First-principles data

Task: estimate the DFT (r2SCAN) result for monoclinic Fe₃NiP₈ [P2/m, #10].
Answer: bulk elastic modulus 172 GPa

Q: What does DFT (r2SCAN) give for orthorhombic BaNi₅P₃ [Cmcm, #63]?
A: The absorption cross section per unit volume of a small sphere in water from 400 to 700 nm is 23 μm²/μm³ and the absorption cross section per unit volume of a small sphere in water from 700 to 1350 nm is 5.9 μm²/μm³.